Computed values

tetragonal NiCu2Si in I4/mmm
functional: hybrid DFT (HSE06)
volume: 11.4 Å^3/atom

cubic ruthenium diselenide (RuSe2) in Pa-3, Cl substituting for Se (Cl_{Se})
functional: hybrid DFT (HSE06)
(0/+) charge transition level above the VBM: 1.11 eV
(0/+) charge transition level below the CBM: 0.15 eV

trigonal BiScTeO6 in P-31c
functional: DFT (r2SCAN)
E_form: -1.98 eV/atom

orthorhombic CsGdZnTe3 in Cmcm
functional: hybrid DFT (HSE06)
calculated largest Eg near the Fermi energy: 1.884 eV
calculated highest occupied to lowest unoccupied eigenvalue gap: 1.884 eV
maximum site-projected spin moment: 7.051 μ_B
experiment: band gap 2.12 eV (orthorhombic, approximate)

tetragonal Pt2CuAl in P4/mmm
functional: TM
density of states within about 0.2 eV of the Fermi energy: 0.189 states/eV per atom
average electron speed at the Fermi level: 6.183 10⁵ m/s

orthorhombic LuAlB4 in Pbam
functional: DFT (r2SCAN)
400–700 nm absorption cross section per volume of a sphere in water in the small-particle limit: 17 μm²/μm³
700–1350 nm absorption cross section per volume of a sphere in water in the small-particle limit: 6.1 μm²/μm³

rhombohedral V2GaC in R-3m
functional: DFT (PBEsol)
lowest optical-branch frequency at the BZ center (negative for an imaginary mode): 130.9 cm⁻¹
300 K lattice-scattering resistivity in the basal plane: 20.11 μΩ-cm
c-axis electron-phonon resistivity at 300 K: 20.24 μΩ-cm
electron-phonon coupling constant λ: 0.329
300 K electron mean free path: 6.425 nm

(HfO2)0.889(Al2O3)0.111 glass
functional: r2SCAN+rVV10
remark: a learned potential made the glass; this method failed its lab check; its conductivities tend to be low
κAF at 100 K: 0.390 W/(m K)
κAF at 150 K: 0.553 W/(m K)
κAF at 200 K: 0.683 W/(m K)
κAF at 250 K: 0.780 W/(m K)
κAF at 400 K: 0.942 W/(m K)
κAF at 500 K: 0.994 W/(m K)

tetragonal Ta2MoIr in P42/mmc, (110)-oriented surface
functional: DFT (r2SCAN)
work function φ: 4.37 eV

hexagonal Mn3Se4 in P63/m, opposite spins on successive (0001) layers
functional: DFT (r2SCAN)
cell length a: 9.790 Å
c-axis lattice parameter: 3.832 Å
density: 5.020 g/cc
mean NN distance: 2.579 Å

cubic BaTaO3 in Pm-3m
functional: DFT (r2SCAN)
color coordinate L*: 53
a* value: 4
b*: 49
C*ab: 49

monoclinic magnesium metaphosphate (MgP2O6) in C2/c
functional: hybrid DFT (HSE06)
calculated E_gap: 7.89 eV

monoclinic Hg2CdTe3 in Cc, F at an interstitial site (F_{i})
functional: a hydrogen-like model (on r2SCAN+rVV10's band mass)
remark: a hydrogen-like estimate
acceptor level position above Ev: 0.02 eV
ionisation energy of the defect's deepest level with respect to the closer band edge: 0.02 eV

orthorhombic SrAg2SiS4 in I222, P substituting for Si (P_{Si})
functional: hybrid DFT (HSE06)
(-/+) charge transition level above the VBM: 1.00 eV
(-/+) charge transition level below the CBM: 0.71 eV

Sc5Si3 in P63/mcm, Mg substituting for Sc (15-fold site), 1 in 20
functional: hybrid DFT (HSE06)
density of states within about 0.4 eV of the Fermi energy: 0.416 states/eV per atom

monoclinic bismuth diselenide (BiSe2) in C2/m
functional: r2SCAN and r2SCAN+rVV10
optical dielectric constant: 15.0
ionic contribution to the dielectric constant: 37.1
RI: 3.87
optical anisotropy Δn: 0.895
sub-gap reflectivity R: 0.347
electronic polarizability: 16.4 Å³ per formula unit